{"compound": "orthorhombic BiFO", "space_group": "Pnma, #62", "experiment": "BiFO (zavaritskite, P4/nmm): refractive index 2.213 (at 589 nm)", "method": "r²SCAN shifted to the HSE06 gap", "refractive index at long wavelengths": 2.12, "electronic permittivity": 4.50, "refractive index at 589 nm": 2.18, "birefringence at long wavelengths": 0.133, "birefringence at 589 nm": 0.148, "Abbe number": 27}
{"compound": "monoclinic InK3Na2O4", "space_group": "P21/c, #14", "method": "r²SCAN with spin–orbit coupling", "valence spin splitting [meV]": 0.00, "valence spin splitting coefficient α [eV Å]": 0.00, "conduction spin splitting [meV]": 0.00, "conduction spin splitting coefficient α [eV Å]": 0.00}
{"compound": "tetragonal Au2LaPt", "space_group": "I4/mmm, #139", "method": "DFT (PBEsol)", "elastic constant C44 [GPa]": 28.51}
{"compound": "orthorhombic Co2Si (100) on tetragonal ZrO2 (001)", "method": "r²SCAN+rVV10", "shortest distance across [Å]": 1.84, "interface dipole [eV]": -0.41}
{"compound": "Pb2CoPuO6", "space_group": "C2/m", "method": "r²SCAN+U", "sizes of spin moments (with spin-orbit coupling, Co) [μB]": 2.56, "sizes of spin moments (with spin-orbit coupling, Pu) [μB]": 1.91, "net spin moment (with spin-orbit coupling) [μB per formula unit]": 4.87}
{"compound": "cubic La2SnZn", "space_group": "Fm-3m, #225", "method": "DFT (r2SCAN)", "permittivity at 633 nm (ε1)": 2.7, "permittivity at 633 nm (ε2)": 20}
{"compound": "In in place of Si at the interface of MoSi2(110) on Si(111)", "system": "0.49×10¹⁴ per cm²", "method": "DFT (r2SCAN)", "remark": "an idealized interface; this method failed its lab check", "shift of the electron barrier (doped less clean) [eV]": 0.01}
{"compound": "brucite H2MgO2", "method": "r²SCAN+rVV10 shifted to the HSE06 gap", "onset of direct absorption at 1 per μm [eV]": 6.46, "calculated onset above band gap [eV]": 0.01, "onset of direct absorption at 10 per μm [eV]": 7.21, "direct absorption at 589 nm [per μm]": 0.00, "efficiency of an ideal solar cell 0.5 μm thick by direct absorption [%]": 0.0}
{"compound": "V2Pd8Sb", "space_group": "C2/m", "method": "DFT (r2SCAN)", "states at Fermi level with spin-orbit coupling [per eV per atom]": 0.65}
{"compound": "tetragonal Br2Cs2K2O", "space_group": "I4/mmm, #139", "method": "TDDFT on the F centre (PBE0, in an embedded cluster)", "mean energy of the F centre's absorption band by TDDFT [eV]": 1.85, "photon energy of the lowest part of the F centre's band by TDDFT [eV]": 1.746, "splitting of the F centre's band by TDDFT [eV]": 0.31}
{"compound": "trigonal Bi6GeTi10", "space_group": "P-31m, #162", "method": "DFT (r2SCAN)", "mean Bader basin volume (Ti) [Å³]": 13.1, "mean Bader basin volume (Ge) [Å³]": 24.0, "mean Bader basin volume (Bi) [Å³]": 29.9}
{"compound": "rhombohedral CrMg2S8Ti3", "space_group": "R-3m, #166", "method": "DFT (r2SCAN)", "magnetisation [T]": 0.25, "spin polarisation at Fermi level [%]": 100}
{"compound": "orthorhombic OV", "space_group": "Cmcm, #63", "method": "r²SCAN+U", "shear modulus [GPa]": 108, "Young's modulus [GPa]": 272}
{"compound": "hexagonal AsNb3Te3", "space_group": "P63/m, #176", "system": "substitutional iodine on the tellurium site, 1/18 substitution", "method": "DFT (PBEsol)", "density of states within about 0.4 eV of the Fermi level [states/eV per atom]": 0.454}
{"compound": "non-crystalline AgGeSbSe (atomic ratio Ag:Ge:Sb:Se = 7:7:25:61)", "method": "r²SCAN+rVV10", "remark": "a learned potential made the glass; this method failed its lab check; its conductivities tend to be low", "Allen-Feldman thermal conductivity (100 K) [W/(m K)]": 0.150, "Allen-Feldman thermal conductivity (150 K) [W/(m K)]": 0.159, "Allen-Feldman thermal conductivity (200 K) [W/(m K)]": 0.163, "Allen-Feldman thermal conductivity (250 K) [W/(m K)]": 0.165, "Allen-Feldman thermal conductivity (400 K) [W/(m K)]": 0.167, "Allen-Feldman thermal conductivity (500 K) [W/(m K)]": 0.167}
{"compound": "tetragonal Au4Ge3SbSr2", "space_group": "P-4m2, #115", "method": "DFT (r2SCAN)", "states at Fermi level with spin-orbit coupling [per eV per atom]": 0.36}
{"compound": "trigonal N5RuTa2V2", "space_group": "P3m1, #156", "method": "DFT (PBEsol)", "lowest optical phonon at the zone centre (negative if imaginary) [cm⁻¹]": -174.7}
{"compound": "orthorhombic Br3InZn", "space_group": "Pnma, #62", "method": "r²SCAN+rVV10", "bulk modulus [GPa]": 24}
{"compound": "orthorhombic Co2NiZr2", "space_group": "Immm, #71", "method": "DFT (PBEsol)", "volume [Å³/atom]": 14.6}
{"compound": "Cs2Ag2HgCl6", "space_group": "R-3m", "method": "r²SCAN+rVV10", "electrons per atom (filled shells, Cs 5p)": 6.0, "band centre from the valence band top (filled shells, Cs 5p) [eV]": -7.12, "electrons per atom (filled shells, Ag 4d)": 9.8, "band centre from the valence band top (filled shells, Ag 4d) [eV]": -2.34, "electrons per atom (filled shells, Hg 5d)": 10, "band centre from the valence band top (filled shells, Hg 5d) [eV]": -5.64}
{"compound": "monoclinic BrCsHI", "space_group": "Pm, #6", "method": "G0W0+BSE", "binding energy of the lowest direct exciton [eV]": 1.072, "energy of the lowest bright exciton [eV]": 5.416, "refractive index at 589 nm with excitons": 1.746}
{"compound": "hexagonal InLaSr", "space_group": "P63/mmc, #194", "method": "DFT (r2SCAN)", "elastic constant (C11) [GPa]": 72.6, "elastic constant (C12) [GPa]": 30.8, "elastic constant (C13) [GPa]": 13.0, "elastic constant (C33) [GPa]": 61.6, "elastic constant (C44) [GPa]": 26.0}
{"compound": "orthorhombic Ca4Ga3Sn", "space_group": "Pmm2, #25", "method": "DFT (r2SCAN)", "shear modulus [GPa]": 28.5, "Young's modulus [GPa]": 69.5, "Poisson ratio": 0.22, "density [g/cm³]": 3.70, "hydrostatic bulk modulus [GPa]": 40.9, "universal anisotropy index": 0.39}
{"compound": "trigonal BiO2SY", "space_group": "P3m1, #156", "method": "DFT (r2SCAN)", "electronic permittivity": 6.56, "ionic permittivity": 21.6, "refractive index": 2.56, "birefringence": 0.015, "reflectance below the gap": 0.192, "electronic polarisability [Å³ per formula unit]": 13.5}